DFT results

CaSiO(OH)$_3$Cl (space group P1) by r²SCAN+rVV10 => total magnetization per formula unit 0.00 μ_B
Mn$_2$SSe$_2$ (space group R-3m) by HSE06 => net magnetic moment 8.0 μB per formula unit
Tl2ZrO3 (space group Pnma) by r²SCAN => total magnetic moment 0.00 μB per formula unit
ZnLa$_2$MnO$_6$ (space group R-3) by vdW-DF-cx (remark: other calculations of this phase find no net moment) => net magnetic moment 3.0 μB per formula unit
CoAg$_2$Cu (space group R3m) by PBEsol (remark: another spin order may be lower) => total magnetic moment per formula unit 1.74 μB
C$_7$H$_4$EuO$_5$P (space group Pna2$_1$) by r²SCAN+rVV10 => total spin moment per formula unit 6.00 μB
Fe$_2$Sn (space group P-3m1) by PBEsol (remark: another spin order may be lower) => total magnetic moment 3.72 μB/formula unit
HgCdO2 (space group R-3m) by HSE06 => net magnetic moment 0.00 μB per formula unit
SmScAs$_2$ (space group R-3m) by PBEsol (remark: another spin order may be lower) => magnetic moment 5.25 μB per formula unit
Ni$_8$In$_2$As (space group P4/mmm) by r²SCAN => net magnetic moment 0.53 μB per formula unit
Rb$_2$Zn$_2$O$_3$ (space group P2$_1$/m) by HSE06 => magnetic moment 0.00 μB/formula unit
Ag$_2$Hg$_2$AsI$_3$ (space group P-4m2) by r²SCAN => net magnetic moment 0.00 μB/formula unit
Na2BaMnV2O8 (space group P-3) by r²SCAN => total spin moment 0.00 μB per formula unit
Zn7Al (space group Fm-3m) by r²SCAN => total magnetic moment 0.00 μB per formula unit
Ba6Ho3AlO12 (space group R-3) by HSE06 (remark: 4f moments left out) => total magnetic moment per formula unit 0.00 μB
Fe$_2$Au$_5$As$_3$ (space group P2$_1$/c) by r²SCAN+rVV10 (remark: the magnetic order is undecided) => net magnetic moment 0.00 μB per formula unit
RaIn$_2$Te$_4$ (space group Cccm) by r²SCAN+rVV10 => magnetic moment 0.00 μB per formula unit
Cu$_4$VSe$_4$ (space group P-43m) by r²SCAN => magnetic moment 0.00 μB/formula unit
alpha-VO(SO4) (space group P4/n) by r²SCAN+U+rVV10 (remark: the magnetic order is undecided) => total magnetic moment 1.00 μB/formula unit
Li$_4$RuIrO$_6$ (space group C2) by PBEsol (remark: other calculations of this phase find no net moment) => total spin moment 2.94 μB/formula unit
LiTlO$_2$ (space group I-42d) by r²SCAN => net moment per formula unit 0.00 μB
Nb$_6$V$_3$Ni$_3$C$_2$ (space group Imm2) by PBE => magnetic moment per formula unit 0.00 μB
K$_2$PtPu$_3$O$_{12}$ (space group P1) by r²SCAN => magnetic moment 2.00 μB/formula unit
CaMgSnO4 (space group P21/c) by r²SCAN => total spin moment per formula unit 0.00 μB
EuAuP (space group P6$_3$/mmc) by r²SCAN => total magnetic moment 7.01 μB/formula unit
Cr$_2$TaO$_6$ (space group P4$_2$/mnm) by r²SCAN+U => net moment per formula unit 5.00 μB
sodium bismuth double tungstate (space group I-4) by r²SCAN => total spin moment 0.00 μB per formula unit
Sr$_4$Y$_4$Mn$_2$Fe$_3$Zr$_3$O$_{24}$ (space group P2$_1$/c) by r²SCAN (remark: the magnetic order is undecided) => net magnetic moment 0.00 μB per formula unit
MnAl2Te4 (space group I-42m) by r²SCAN => total spin moment 0.00 μB/formula unit
CsFe$_3$(SeO$_3$)$_2$F$_6$ (space group P-3m1) by r²SCAN+U => total spin moment 5.00 μB/formula unit
Ba$_4$ZrO$_6$ (space group R-3c) by r²SCAN => total magnetization per formula unit 0.00 μ_B
MnAu$_2$ (space group I4/mmm) by r²SCAN => magnetic moment per formula unit 4.20 μB